DFT results

LaMg4Ag2 (space group P42/mnm) by DFT (r2SCAN) -> bulk resistivity times mean free path along the axis where the product is largest 25.1 ×10⁻¹⁶ Ω m²